DFT results

R-3c Al2O3(01-12) on Fm-3m RbI(110), fit 2 by r2SCAN+rVV10 → interface separation energy 0.332 J/m², closest atomic contact across the interface 2.87 Å, interface dipole 0.788 eV
Ce6Mg23Si (Fm-3m) by r2SCAN meta-GGA → magnetisation μ0M 0.12 T, spin polarization ratio at the Fermi level 17 %
delta-BiB3O6 by r2SCAN meta-GGA → maximum longitudinal piezoelectric stress coefficient 1.22 C m⁻², piezoelectric coefficient d33 maximized over crystal orientation 3.4 pC/N, max. shear d coefficient 4.8 pC/N, hydrostatic d coefficient magnitude 7.9 pC/N, highest longitudinal piezoelectric coefficient g 17.7 mV m/N, max. thickness-mode k² 2.3 %
Y2ScSbO7 (Imma), at 300 K by r2SCAN meta-GGA → κL along a 2.6 W m-1 K-1, lattice thermal conductivity along the b axis 2.8 W m-1 K-1, κL along c 2.3 W m-1 K-1
Mn2InB2 (Cmmm) by GGA-PBEsol → electronic density of states near the Fermi level (within about 0.4 eV) 0.725 states/eV per atom, Voigt–Reuss–Hill shear modulus 85.49 GPa, VRH-averaged elastic modulus E 225.0 GPa, frequency of the highest optical mode at Γ in the computed cell 930.5 1/cm, Poisson's ratio from the Hill-averaged bulk and shear moduli 0.316, longitudinal wave velocity of the polycrystalline aggregate 6.285 km/s
argyrodite Cu8SiSe6 (Pmn21) by r2SCAN shifted to the HSE06 gap → theoretical optical absorption onset relative to Eg 0.07 eV, absorption threshold for vertical transitions at α = 10 μm⁻¹ 2.48 eV, absorption coefficient at 589 nm from direct transitions 5.0 per μm, ideal solar cell efficiency η (thickness L = 0.5 μm, direct absorption) 30.6 %
LiAgMgF4 (Imma) by r2SCAN meta-GGA → electron effective mass for density of states calculations 0.66 m_0, NC (300 K) 1.4e+19 cm^-3, energy offset of the second conduction band from the first 4.08 eV, mh 16 m_0, DOS effective mass m*_DOS (holes) 13 m_0, effective valence band density of states (300 K) 1.1e+21 cm^-3
Cs2LiScCl6 (R-3m) by r2SCAN+rVV10 → shortest Sc–Cl distance 2.48 Å, shortest Li–Cl distance 2.52 Å, shortest Cs–Cl distance 3.61 Å